compound  space group  system  method  remark  result
CaMgPd6  P4/mmm, tetragonal  -  r2SCAN  -  plasma frequency 4.54 eV; rms Fermi velocity 3.95 ×10⁵ m/s; resistivity times mean free path 11.9 ×10⁻¹⁶ Ω m²; lowest plasma frequency 4.43 eV; highest plasma frequency 4.59 eV; resistivity times mean free path along best axis 11.5 ×10⁻¹⁶ Ω m²
TiFe2Cd  P4/mmm, tetragonal  -  PBEsol+DMFT  -  largest lasting moment of a d shell in the paramagnet 1.316 μB; largest instantaneous moment of a d shell 2.115 μB; mass enhancement of the quasiparticles 2.857
V6CrSi  Amm2, orthorhombic  -  r2SCAN  -  formation energy -0.20 eV per atom
Sc3Ti2Zn3  Immm, orthorhombic  -  r2SCAN  -  plasma frequency 2.32 eV; rms Fermi velocity 2.12 ×10⁵ m/s; resistivity times mean free path 21.4 ×10⁻¹⁶ Ω m²; lowest plasma frequency 1.94 eV; highest plasma frequency 2.52 eV; resistivity times mean free path along best axis 18.8 ×10⁻¹⁶ Ω m²
cubic BaSnO3  Pm-3m  -  PBEsol  -  magnetic moment 0.00 μB per atom
α-quartz SiO2  P3221, trigonal  N_O-Ga_Si pair  HSE06  the host may rearrange around Ga_Si–N_O(+3); Ga_Si–N_O(+3) may not be converged  transition level above valence band (+3/+1) 0.97 eV; transition level below conduction band (+3/+1) 6.82 eV
CuPt-ordered Ga0.5Al0.5As  -  -  PBEsol  -  elastic constant C33 144.2 GPa; elastic constant C44 32.84 GPa; Poisson's ratio (Hill average) 0.256; Vickers hardness (empirical estimate) 5.750 GPa; longitudinal speed of sound in a polycrystal 5.141 km/s; transverse speed of sound in a polycrystal 2.946 km/s
CoCu5  P2/m, monoclinic  -  EAM (force field)  -  highest zone-centre vibration of the computed cell 287.0 cm⁻¹
Ni8Mg  I4/mmm, tetragonal  -  PBEsol  without LO-TO splitting  highest zone-center phonon 361 cm⁻¹
orthorhombic BaCu2Se2(001) on a cubic CdTe(110) substrate  -  -  r2SCAN+rVV10 with HSE06 band edges  -  valence offset (film less substrate) 0.0673 eV; conduction offset (film less substrate) 0.466 eV
Ca4TeSeF4  Cmmm  +2% biaxial strain in the (001) plane  PET-OMAD-S (machine-learned potential)  -  volume 18.4 Å³ per atom
Ta2Co3Ir3  Pmmm  -  r2SCAN  -  nearest neighbours (Ta–Co) 2.64 Å; nearest neighbours (Ta–Ir) 2.64 Å; nearest neighbours (Co–Ir) 2.65 Å
PbZn3Se2Te2  Amm2, orthorhombic  -  rSCAN  doubtful: it includes the strain energy of another functional's geometry  formation energy -0.55 eV per atom
C8H4K2O4  P21/c, monoclinic  -  r2SCAN+rVV10  -  bulk modulus 26 GPa
Ca2HfZrSbP3  Pm, monoclinic  +0.5% biaxial strain in the (001) plane  PET-MAD-S 1.6 (machine-learned potential)  -  lowest optical phonon at the zone centre (negative if imaginary) 69.68 cm⁻¹
Cd5TeS4  I-4  temperature: 300  r2SCAN+rVV10  -  lattice thermal conductivity along c at 300 K by the Boltzmann equation in r2SCAN 4.13 W/(m K)